Calculated properties

Mo2CuRuNi2Ga2 (C222)
functional: PBEsol+DMFT
linear specific heat coefficient γ: 19.792 mJ/(mol K²)

RhCo4Ga5 (P4/mmm), (110) surface plane, 6.1 Å thick film
functional: PBEsol+DMFT
linear specific heat coefficient γ: 33.21 mJ/(mol K²)

Ru2Si (Fm-3m)
functional: PBEsol+DMFT
linear specific heat coefficient γ: 9.804 mJ/(mol K²)

Nb3Mo2CrC6 (C2/m)
functional: PBEsol+DMFT
linear specific heat coefficient γ: 25.98 mJ/(mol K²)

MgTi2CSn (P4/mmm)
functional: PBEsol+DMFT
linear specific heat coefficient γ: 11.340 mJ/(mol K²)

CsCo2P2 (I4/mmm), ε_[001] = +1.6%, uniaxial
functional: PBEsol+DMFT
linear specific heat coefficient γ: 6.525 mJ/(mol K²)

TaRh (P2/m), (001) surface plane, 4.5 Å thick film
functional: PBEsol+DMFT
linear specific heat coefficient γ: 6.676 mJ/(mol K²)

Ta2NbCN2 (Cm)
functional: PBEsol+DMFT
linear specific heat coefficient γ: 6.114 mJ/(mol K²)